We ran MS-PBEl on Cr5 W4 (P-3m1) and found that its computed band gap is 0.00 eV.
We ran DFT-PBEsol on Nb5Ir7 (Pmm2) (at 4 GPa) and found that its computed band gap is 0.00 eV.
When As1 Br3 Sr3 (Pm-3m) is calculated with hybrid DFT (HSE06), the computed band gap is 2.29 eV.
We ran r²SCAN+rVV10 on S5 Sn2 Tl2 (C2/c) and found that its computed band gap is 1.63 eV. When it is measured, the band gap is 1.17 eV.
We ran DFT (r2SCAN) on Ca1 La1 Pt1 Si3 (Fmmm) and found that its computed band gap is 0.00 eV.
When a 2D slab of B1 Be2 H3 O5 (P1) (N = 3 layers) is calculated with r²SCAN+D3(BJ), the computed band gap is 0.00 eV.
When Cs1 F3 H1 (P21/c) is calculated with hybrid DFT (HSE06), the computed band gap is 4.17 eV.
When H6 Li4 Tc1 (C2/c) is calculated with hybrid DFT (HSE06), the computed band gap is 1.54 eV.
We ran hybrid DFT (HSE06) on K2 Mg1 Po4 Sn1 (I-42m) and found that its computed band gap is 1.08 eV.
When HfAuAl (F-43m) (+0.5% biaxial strain in the (001) plane) is calculated with DD-r²SCANH, the computed band gap is 0.96 eV.
When C16H16N6 (P21/c) is calculated with hybrid DFT (HSE06), the computed band gap is 1.43 eV.
We ran DFT (r2SCAN) on Mn2 N1 Sb1 (P-6m2) (remark: not the ground state) and found that its computed band gap is 0.00 eV.
We ran r²SCAN+rVV10 on In1 Pb1 Sb1 (P63mc) (biaxially strained by +3% in the (0001) plane) and found that its computed band gap is 0.00 eV.
When La2 O18 Te6 W1 (P3c1) is calculated with r²SCAN+rVV10, the computed band gap is 2.98 eV.
We ran hybrid DFT (HSE06) on Gd4 O7 Pd1 (P-1) and found that its computed band gap is 2.85 eV.
We ran HSE06+D3(BJ) on As1 I1 Se1 (P21/m) and found that its computed band gap is 1.60 eV.
We ran GW (G₀W₀@r²SCAN) on Ca3MoO6 (R-3) and found that its computed band gap is 4.57 eV.
We ran r²SCAN+U on AgCrOF4 (P-1) and found that its computed band gap is 0.00 eV.
We ran DFT (r2SCAN) on C1 Co1 Fe2 Zn1 (C2/m) and found that its computed band gap is 0.00 eV.
We ran DFT (r2SCAN) on MnCo2Ga8 (Cmmm) and found that its computed band gap is 0.00 eV.
We ran evGW0@r²SCAN on 2H-YCuO2 (P63/mmc) (-4.5% biaxial strain in the (0001) plane) and found that its computed band gap is 4.05 eV. As measured, unstrained YCuO2 (phase not stated) has an optical gap of 3.5 eV.
We ran DFT (r2SCAN) on In2 Mg1 Rh2 (Imma) and found that its computed band gap is 0.00 eV.
When CsVOBr4 (C2) is calculated with DFT-PBEsol, the computed band gap is 0.64 eV.
When Mg7MnO6(AsO4)2 (P3) is calculated with r²SCAN+U+rVV10, the computed band gap is 2.86 eV.